Computed values

Calculations on Ni2In2O7 (Fd-3m) with r2SCAN+U yield a cell volume V (88 atoms) of 883.5 Å³.
Calculations on cubic Ni6Zn2N (Fm-3m) with r2SCAN yield a volume of the unit cell (36 atoms) of 378.1 Å³ and a volume per atom of 10.50 Å³.
With PBE, we obtain for monoclinic RhCu3Al8 (C2) a cell volume V (Z = 2) of 364.1 Å³ and a volume per atom of 15.17 Å³.
Calculations on orthorhombic NdCuGa (Pnma) with PBE yield a cell volume V of 246.2 Å³ and a number of formula units Z of 4.
With r2SCAN+rVV10, we obtain for tetragonal MgScSbO5 (P42/mmc) a cell volume (16 atoms) of 189.9 Å³.
With HISS, we obtain for orthorhombic CaMgRh2N2 (Fmmm) a conventional cell volume (Z = 8) of 686.7 Å³.
Calculations on MoIr (Pmma) with r2SCAN yield a conventional cell volume (12 atoms) of 177.7 Å³.
Calculations on goethite (FeO(OH)) with r2SCAN+U yield a unit cell volume (16 atoms) of 139.5 Å³.
Calculations on monoclinic BiNiO2F2 (C2/c) with PBE+U yield a unit cell volume of 318.7 Å³ and a number of formula units Z of 4.
Calculations on tetragonal MgIn8 (I4/mmm) with r2SCAN yield a cell volume V (Z = 2) of 459.2 Å³.
With PBE+U, we obtain for rhombohedral SrNi2Bi2O8 (R-3) a volume of the unit cell (hexagonal axes) of 563.2 Å³, a number of atoms in the cell of 39 and a volume per atom of 14.44 Å³.
Calculations on KNa3Cl4 (Pm-3m) with r2SCAN yield a unit cell volume of 199.8 Å³, a number of formula units Z of 1 and a volume per atom of 24.97 Å³.
With r2SCAN+rVV10, we obtain for trigonal Cs2PoBr6 (P-3m1) a unit cell volume (Z = 1) of 328.1 Å³.
With r2SCAN, we obtain for tetragonal ordered Ba0.5Sr0.5BrF (P4mm) a unit cell volume of 142.3 Å³ and a number of atoms in the cell of 6.
Calculations on YScInN3 (I4mm) with PET-OMAD-S (machine-learned potential) yield a unit cell volume (12 atoms) of 152.8 Å³ and a volume per atom of 12.74 Å³.
With r2SCAN, we obtain for monoclinic ZrTiSi2 (P21/m) a volume of the unit cell of 130.3 Å³ and a number of formula units Z of 2.